First-principles data

1. tetragonal Nb₃IrPt₂ (P4/mmm, No. 123): r2SCAN-L (remark: doubtful: it includes the strain energy of another functional's geometry) E_form -0.61 eV/atom
2. trigonal Cd₅Te₄Se (P3m1, No. 156): r2SCAN+rVV10 E_form -0.55 eV/atom
3. rhombohedral potassium magnesium carbonate (R3̄m, No. 166): vdW-DF3-opt2 E_form -2.06 eV/atom
4. rhombohedral InB₄NSb₄ (R3m, No. 160): SG4 E_form 0.29 eV/atom
5. tetragonal BaPuO₂N (P4/mmm, No. 123): DFT-r2SCAN E_form -2.53 eV/atom
6. orthorhombic BaCaAu₄Si₄ (Cmmm, No. 65): DFT-HSE06 E_form -0.43 eV/atom